First-principles data

Calculations on Ba4AsOTe (Cmcm) with r2SCAN+rVV10 yield an energy above hull of 81 meV/atom, a cohesive energy of 4.32 eV/atom, a states at Fermi level of 0.58 per eV per atom, an unenhanced Sommerfeld coefficient of 9.66 mJ/(mol K²), a density of 5.37 g/cm³ and a formation energy with spin-orbit coupling of -1.848 eV/atom.